DFT results

r²SCAN+rVV10 run on C₂₄H₁₄O₄ (P-1, #2) finished: shear modulus = 5.7 GPa, Young's modulus = 15.1 GPa, Poisson ratio = 0.32, density = 1.51 g/cm³, hydrostatic bulk modulus = 12.7 GPa, universal anisotropy index = 8.0
DFT (r2SCAN) run on ordered Mg₀.₂Zn₀.₈O (P3m1, #156) finished: shear modulus = 43.8 GPa, Young's modulus = 119 GPa, Poisson ratio = 0.36, density = 5.14 g/cm³, hydrostatic bulk modulus = 144 GPa, universal anisotropy index = 0.05
DFT (r2SCAN) run on YCu₂Zn₃ (P6/mmm, #191) finished: shear modulus = 51.7 GPa, Young's modulus = 133 GPa, Poisson ratio = 0.29, density = 7.29 g/cm³, hydrostatic bulk modulus = 105 GPa, universal anisotropy index = 0.04
DFT (r2SCAN) run on Hf3O (R-3c) finished: shear modulus = 84.6 GPa, Young's modulus = 215 GPa, Poisson ratio = 0.27, density = 13.4 g/cm³, hydrostatic bulk modulus = 158 GPa, universal anisotropy index = 0.22
DFT (r2SCAN) run on LiBe₄In₄Al₅Si₆N₂₀ (Pc, #7) finished: shear modulus = 121 GPa, Young's modulus = 301 GPa
r²SCAN+U run on johannsenite (CaMnSi₂O₆) finished: shear modulus = 58 GPa, Young's modulus = 147 GPa
DFT (r2SCAN) run on TiNbMnRh (P4mm) finished: shear modulus = 76.6 GPa, Young's modulus = 197 GPa, Poisson ratio = 0.29, density = 8.11 g/cm³, hydrostatic bulk modulus = 152 GPa, universal anisotropy index = 0.54
r²SCAN+rVV10 run on B₂AsP (R3m, #160) finished: shear modulus = 155 GPa, Young's modulus = 350 GPa
DFT (r2SCAN) run on Mn4PdS8 (C2/m) finished: shear modulus = 26.4 GPa, Young's modulus = 68.3 GPa, Poisson ratio = 0.29, density = 4.17 g/cm³, hydrostatic bulk modulus = 53.4 GPa, universal anisotropy index = 1.3
DFT (r2SCAN) run on NaSrMg (P3m1) finished: shear modulus = 9 GPa, Young's modulus = 23 GPa
DFT (r2SCAN) run on SmFe₂Ge₂ (I4/mmm, #139) finished: shear modulus = 57.4 GPa, Young's modulus = 147 GPa, Poisson ratio = 0.28, density = 7.88 g/cm³, hydrostatic bulk modulus = 111 GPa, universal anisotropy index = 0.26